First-principles data

* Pb3CrO6 (P21/m): r2SCAN+U net magnetic moment 0.00 μB/formula unit
* trigonal C3 Ni2 S6 Ta6 (P3̄m1): r2SCAN+rVV10 magnetic moment 0.00 μB/formula unit
* monoclinic Ga2 Si1 Te5 (Cc): r2SCAN+rVV10 total magnetic moment 0.00 μB per formula unit
* tetragonal Au2 Cr1 Pd1 (P4/mmm): LDA (remark: other calculations of this phase find no net moment) net moment 4.11 μB/formula unit